DFT results

When CoZrSbO6 (P42nm, tetragonal) is calculated with r²SCAN+U and HSE06, the static k value is 31.7.
We ran r2SCAN on the (10-1) surface plane of rubidium ozonide (RbO3) (P21, monoclinic) (remark: may be polar) and found that its surface energy per unit area is 0.09 J m⁻².
We ran r2SCAN on Sr2AgGa3Ge4 (P-4m2, tetragonal) and found that its electronic DOS at the Fermi energy is 0.29 per eV per atom.
We ran r2SCAN on Ca3Rh2Pt2Ge4 (Immm, orthorhombic) and found that its interband imaginary permittivity ε″ at 3 eV is 8.7 and its interband imaginary permittivity ε″ at 5 eV is 5.6.